First-principles data

Q: What does PET-MAD-S 1.6 (machine-learned potential) give for Ir$_{4}$Ta$_{2}$ScYSb$_{4}$ (Pm) (superlattice with a 1 + 1 repeat)?
A: The bulk modulus B is 133 GPa.

Q: What does r2SCAN+rVV10 give for the (124) facet of ordered AlAs$_{0.25}$P$_{0.75}$ (Amm2)?
A: The surface energy per unit area is 1.11 J/m².

Q: What does HSE06 give for LaSbTe (P4/nmm)?
A: The calculated band gap with SOC is 0.00 eV.

Task: estimate the r²SCAN result for PtMg$_{5}$ (Cmcm).
Answer: spectral width of the hyperbolic regime 0.00 eV and mean interband ε″ (800–2500 nm) 55

Q: What does r2SCAN + spin-orbit coupling give for GaCl (C2/m)?
A: The SOC-corrected r2SCAN band gap is 0.79 eV.

Task: estimate the r²SCAN result for Ni$_{14}$CoMn (Amm2).
Answer: net magnetic moment μ 0.96 μ_B/atom

Task: estimate the r2SCAN+rVV10 result for PdY$_{6}$Te$_{5}$ (C2/m).
Answer: N(E$_{F}$) with SOC 0.32 per eV per atom

Task: estimate the HSE06 result for SbIn$_{3}$S$_{6}$ (P2$_{1}$/m).
Answer: calculated E$_{g}$^dir 2.345 eV

Q: What does r²SCAN give for NiNb$_{6}$As$_{2}$ (P-62m)?
A: The CIE L* is 79, the a* (CIELAB colour) is 1, the b* value is 1 and the C*$_{ab}$ is 2.

Task: estimate the r2SCAN+rVV10 result for BiSnMgLa (Pmmm).
Answer: DOS at E$_{F}$ 0.53 per eV per atom

Q: What does r²SCAN give for the (110) surface of Ba2AgMoO6 (C2/m) (ending in half a plane of Ag over BaO2)?
A: The tensile surface stress τ averaged over in-plane directions is -0.3 N/m.

Q: What does r2SCAN + spin-orbit coupling give for Bi$_{2}$HoO$_{4}$Br (P4/mmm)?
A: The intrinsic electrical conductivity divided by the relaxation time at 900 K is 0.00029 ×10¹⁸ per Ω m s.

Task: estimate the r2SCAN+rVV10 with HSE06 band edges result for a film of PdGe (011) [Pnma] on RbDyO$_{2}$ (0001) [R-3m] (remark: this method failed a lab check: a barrier's change between two metals on one substrate; 4f levels left out).
Answer: n-type Schottky barrier 4.31 eV and p-type Schottky barrier 0.72 eV

Task: estimate the r²SCAN result for PdBaP (P6$_{3}$/mmc).
Answer: ΔH$_{f}$ -1.08 eV per atom

Task: estimate the GGA-PBEsol result for Pt8CuAg (P4/m).
Answer: ΔH$_{f}$ -0.01 eV per atom

Task: estimate the r²SCAN result for orthorhombic UMn5P3 (#62).
Answer: mean Bader basin volume V$_{Bader}$ of U 19.2 Å³, mean Bader basin volume V$_{Bader}$ of Mn 11.1 Å³ and mean Bader basin volume V$_{Bader}$ of P 17.1 Å³

Task: estimate the r²SCAN result for RuLa$_{2}$Sr$_{2}$LiO$_{8}$ (Imm2).
Answer: net magnetic moment μ 0.00 μ_B/atom

Q: What does r2SCAN+rVV10 give for La4Y3ScSe8 (R-3m)?
A: The mean Bader basin volume V$_{Bader}$ of La is 23.7 Å³, the mean Bader basin volume V$_{Bader}$ of Y is 15.8 Å³, the mean Bader basin volume V$_{Bader}$ of Sc is 12.2 Å³ and the mean Bader basin volume V$_{Bader}$ of Se is 31.4 Å³.

Task: estimate the r2SCAN+rVV10 with HSE06 band edges result for Zr on Ac's site in AcBi3S6 (P21/m).
Answer: ε(+/0) − E$_{v}$ 2.03 eV and E$_{c}$ − ε(+/0) 0.01 eV

Task: estimate the r²SCAN result for Ti$_{2}$HfC (R-3m).
Answer: calculated E$_{g}$ 0.00 eV

Q: What does r²SCAN give for ZnRu$_{3}$Hf$_{4}$ (Pmmm)?
A: The ρλ figure of merit along the worst transport axis is 36.5 ×10⁻¹⁶ Ω m².

Task: estimate the r²SCAN result for Ti$_{2}$YGe$_{2}$ (I4/mmm).
Answer: Y 4d PDOS at E$_{F}$ (states/eV/Y atom) 0.33, Ti 3d PDOS at E$_{F}$ (states/eV/Ti atom) 0.54, Ge 4s PDOS at E$_{F}$ (states/eV/Ge atom) 0.002 and Ge 4p PDOS at E$_{F}$ (states/eV/Ge atom) 0.062

Q: What does r²SCAN give for Zn$_{2}$Ag$_{6}$La (P4/mmm)?
A: The ΔH$_{f}$ is -0.15 eV per atom.

Q: What does r2SCAN+rVV10 give for Na$_{2}$CsBSe$_{3}$ (Pmmn)?
A: The E$_{hull}$ is 6 meV atom⁻¹, the atomization energy per atom is 3.50 eV per atom and the crystal density is 3.60 g/cm³.